First-principles data

r²SCAN gives CaGeSeO₆ (P312, #149) an isochoric heat capacity (50 K) of 15.3 J/(mol K), an isochoric heat capacity (100 K) of 51.3 J/(mol K), an isochoric heat capacity (200 K) of 115.2 J/(mol K), an isochoric heat capacity (298 K) of 156.6 J/(mol K), an isochoric heat capacity (600 K) of 202.5 J/(mol K) and an isochoric heat capacity (1000 K) of 216.0 J/(mol K).
r²SCAN gives 6H-BaTcO₃ (P6₃/mmc, #194) an isochoric heat capacity (50 K) of 19.5 J/(mol K), an isochoric heat capacity (100 K) of 47.5 J/(mol K), an isochoric heat capacity (200 K) of 83.0 J/(mol K), an isochoric heat capacity (298 K) of 100.5 J/(mol K), an isochoric heat capacity (600 K) of 117.5 J/(mol K) and an isochoric heat capacity (1000 K) of 122.0 J/(mol K).
r2SCAN+rVV10 gives C₆H₈N₂ (P2₁/c, #14) an isochoric heat capacity (50 K) of 32 J/(mol K), an isochoric heat capacity (100 K) of 61 J/(mol K), an isochoric heat capacity (200 K) of 101 J/(mol K), an isochoric heat capacity (298 K) of 138 J/(mol K), an isochoric heat capacity (600 K) of 232 J/(mol K) and an isochoric heat capacity (1000 K) of 301 J/(mol K).
r2SCAN+rVV10 gives Mn₃SbTe₃ (P6₃/m, #176) an isochoric heat capacity (50 K) of 80.5 J/(mol K), an isochoric heat capacity (100 K) of 135.1 J/(mol K), an isochoric heat capacity (200 K) of 162.4 J/(mol K), an isochoric heat capacity (298 K) of 168.7 J/(mol K), an isochoric heat capacity (600 K) of 172.9 J/(mol K) and an isochoric heat capacity (1000 K) of 174.3 J/(mol K).
r²SCAN gives Sr(OH)Br (C2/m) an isochoric heat capacity (50 K) of 29.6 J/(mol K), an isochoric heat capacity (100 K) of 49.6 J/(mol K), an isochoric heat capacity (200 K) of 70.0 J/(mol K), an isochoric heat capacity (298 K) of 79.2 J/(mol K), an isochoric heat capacity (600 K) of 88.0 J/(mol K) and an isochoric heat capacity (1000 K) of 91.2 J/(mol K).
r²SCAN predicts that CaAl₂SiN₄ (Pmn2₁, #31) has an isochoric heat capacity (50 K) of 6.4 J/(mol K), an isochoric heat capacity (100 K) of 31.2 J/(mol K), an isochoric heat capacity (200 K) of 86.4 J/(mol K), an isochoric heat capacity (298 K) of 125.6 J/(mol K), an isochoric heat capacity (600 K) of 174.4 J/(mol K) and an isochoric heat capacity (1000 K) of 189.6 J/(mol K).
r²SCAN predicts that potassium nitrite (KNO₂) (Cm, #8) has an isochoric heat capacity (50 K) of 33.2 J/(mol K), an isochoric heat capacity (100 K) of 58.0 J/(mol K), an isochoric heat capacity (200 K) of 70.8 J/(mol K), an isochoric heat capacity (298 K) of 76.4 J/(mol K), an isochoric heat capacity (600 K) of 88.0 J/(mol K) and an isochoric heat capacity (1000 K) of 94.4 J/(mol K). Experiment gives KNO2 (rhombic) a heat capacity of 25.67 cal/(mol K) (298 K).
r2SCAN+rVV10 predicts that ordered CdSe₀.₅S₀.₅ (P4̄m2, #115) has an isochoric heat capacity (50 K) of 19.8 J/(mol K), an isochoric heat capacity (100 K) of 33.8 J/(mol K), an isochoric heat capacity (200 K) of 44.2 J/(mol K), an isochoric heat capacity (298 K) of 47.2 J/(mol K), an isochoric heat capacity (600 K) of 49.2 J/(mol K) and an isochoric heat capacity (1000 K) of 49.6 J/(mol K).
r²SCAN predicts that Nb₂FePtSn₂ intermetallic (I4̄2d, #122) has an isochoric heat capacity (50 K) of 35.4 J/(mol K), an isochoric heat capacity (100 K) of 89.4 J/(mol K), an isochoric heat capacity (200 K) of 129.6 J/(mol K), an isochoric heat capacity (298 K) of 139.8 J/(mol K), an isochoric heat capacity (600 K) of 147.0 J/(mol K) and an isochoric heat capacity (1000 K) of 148.8 J/(mol K).
r2SCAN+rVV10 predicts that anti-Th3P4-type Nd₄Sb₃ has an isochoric heat capacity (50 K) of 92.4 J/(mol K), an isochoric heat capacity (100 K) of 144.9 J/(mol K), an isochoric heat capacity (200 K) of 165.9 J/(mol K), an isochoric heat capacity (298 K) of 170.8 J/(mol K), an isochoric heat capacity (600 K) of 173.6 J/(mol K) and an isochoric heat capacity (1000 K) of 174.3 J/(mol K).
r2SCAN+U gives LiInMo3O8 (P3m1) an isochoric heat capacity (50 K) of 20 J/(mol K), an isochoric heat capacity (100 K) of 70 J/(mol K), an isochoric heat capacity (200 K) of 172 J/(mol K), an isochoric heat capacity (298 K) of 231 J/(mol K), an isochoric heat capacity (600 K) of 295 J/(mol K) and an isochoric heat capacity (1000 K) of 313 J/(mol K).
r²SCAN gives MgCrSe₂ (magnesium chromium selenide) (P4/mmm, #123) an isochoric heat capacity (50 K) of 29.6 J/(mol K), an isochoric heat capacity (100 K) of 66.0 J/(mol K), an isochoric heat capacity (200 K) of 88.8 J/(mol K), an isochoric heat capacity (298 K) of 94.8 J/(mol K), an isochoric heat capacity (600 K) of 98.4 J/(mol K) and an isochoric heat capacity (1000 K) of 99.2 J/(mol K).
r2SCAN+rVV10 predicts that BaLaCuSe₂S (Cmcm, #63) has an isochoric heat capacity (50 K) of 62.4 J/(mol K), an isochoric heat capacity (100 K) of 110.4 J/(mol K), an isochoric heat capacity (200 K) of 137.4 J/(mol K), an isochoric heat capacity (298 K) of 144.0 J/(mol K), an isochoric heat capacity (600 K) of 148.2 J/(mol K) and an isochoric heat capacity (1000 K) of 149.4 J/(mol K).
r²SCAN gives BaMg3TiN4 (Cm) an isochoric heat capacity (50 K) of 21.6 J/(mol K), an isochoric heat capacity (100 K) of 62.1 J/(mol K), an isochoric heat capacity (200 K) of 132.3 J/(mol K), an isochoric heat capacity (298 K) of 170.1 J/(mol K), an isochoric heat capacity (600 K) of 207.9 J/(mol K) and an isochoric heat capacity (1000 K) of 217.8 J/(mol K).
r2SCAN+rVV10 predicts that triclinic niobium trisulfide (NbS3) has an isochoric heat capacity (50 K) of 13.6 J/(mol K), an isochoric heat capacity (100 K) of 40.4 J/(mol K), an isochoric heat capacity (200 K) of 72.8 J/(mol K), an isochoric heat capacity (298 K) of 85.6 J/(mol K), an isochoric heat capacity (600 K) of 95.6 J/(mol K) and an isochoric heat capacity (1000 K) of 98.4 J/(mol K).
r²SCAN predicts that o-MAX TiMo₂AlC₂ has an isochoric heat capacity (50 K) of 10.8 J/(mol K), an isochoric heat capacity (100 K) of 45.0 J/(mol K), an isochoric heat capacity (200 K) of 89.4 J/(mol K), an isochoric heat capacity (298 K) of 113.4 J/(mol K), an isochoric heat capacity (600 K) of 138.0 J/(mol K) and an isochoric heat capacity (1000 K) of 145.2 J/(mol K).
r²SCAN gives Co₈Al intermetallic (I4/mmm, #139) an isochoric heat capacity (50 K) of 28.8 J/(mol K), an isochoric heat capacity (100 K) of 108.0 J/(mol K), an isochoric heat capacity (200 K) of 181.8 J/(mol K), an isochoric heat capacity (298 K) of 203.4 J/(mol K), an isochoric heat capacity (600 K) of 218.7 J/(mol K) and an isochoric heat capacity (1000 K) of 222.3 J/(mol K).
r²SCAN predicts that SrSnF₆ (strontium tin fluoride) (R3̄, #148) has an isochoric heat capacity (50 K) of 54.4 J/(mol K), an isochoric heat capacity (100 K) of 101.6 J/(mol K), an isochoric heat capacity (200 K) of 148.8 J/(mol K), an isochoric heat capacity (298 K) of 170.4 J/(mol K), an isochoric heat capacity (600 K) of 191.2 J/(mol K) and an isochoric heat capacity (1000 K) of 196.0 J/(mol K).
r²SCAN predicts that YSc2AlS6 (R3) has an isochoric heat capacity (50 K) of 42 J/(mol K), an isochoric heat capacity (100 K) of 121 J/(mol K), an isochoric heat capacity (200 K) of 200 J/(mol K), an isochoric heat capacity (298 K) of 225 J/(mol K), an isochoric heat capacity (600 K) of 243 J/(mol K) and an isochoric heat capacity (1000 K) of 247 J/(mol K).
r²SCAN predicts that dimolybdenum nitride (Mo₂N) (P6₃/mmc, #194) has an isochoric heat capacity (50 K) of 7.5 J/(mol K), an isochoric heat capacity (100 K) of 27.3 J/(mol K), an isochoric heat capacity (200 K) of 50.7 J/(mol K), an isochoric heat capacity (298 K) of 61.5 J/(mol K), an isochoric heat capacity (600 K) of 70.8 J/(mol K) and an isochoric heat capacity (1000 K) of 73.5 J/(mol K). In experiments on Mo2N (Fe4N type, Pm-3m), the heat capacity is 60.3 J/(mol K).
r2SCAN+rVV10 gives CsHoS₂ (cesium holmium sulfide) (R3̄m, #166) an isochoric heat capacity (50 K) of 36.8 J/(mol K), an isochoric heat capacity (100 K) of 66.4 J/(mol K), an isochoric heat capacity (200 K) of 88.4 J/(mol K), an isochoric heat capacity (298 K) of 94.4 J/(mol K), an isochoric heat capacity (600 K) of 98.4 J/(mol K) and an isochoric heat capacity (1000 K) of 99.2 J/(mol K).
r2SCAN+rVV10 predicts that Mg(HSeO₃)₂·4H₂O (C2/c, #15) has an isochoric heat capacity (50 K) of 62 J/(mol K), an isochoric heat capacity (100 K) of 133 J/(mol K), an isochoric heat capacity (200 K) of 232 J/(mol K), an isochoric heat capacity (298 K) of 304 J/(mol K), an isochoric heat capacity (600 K) of 412 J/(mol K) and an isochoric heat capacity (1000 K) of 472 J/(mol K).
r2SCAN+U gives FeCrO₃ (iron chromium oxide) (R3̄, #148) an isochoric heat capacity (50 K) of 6.0 J/(mol K), an isochoric heat capacity (100 K) of 27.0 J/(mol K), an isochoric heat capacity (200 K) of 68.5 J/(mol K), an isochoric heat capacity (298 K) of 92.0 J/(mol K), an isochoric heat capacity (600 K) of 115.0 J/(mol K) and an isochoric heat capacity (1000 K) of 121.0 J/(mol K).
r²SCAN predicts that CaRh₂B₂ (calcium rhodium boride) (Fddd, #70) has an isochoric heat capacity (50 K) of 17.5 J/(mol K), an isochoric heat capacity (100 K) of 49.0 J/(mol K), an isochoric heat capacity (200 K) of 84.0 J/(mol K), an isochoric heat capacity (298 K) of 100.5 J/(mol K), an isochoric heat capacity (600 K) of 117.5 J/(mol K) and an isochoric heat capacity (1000 K) of 122.0 J/(mol K).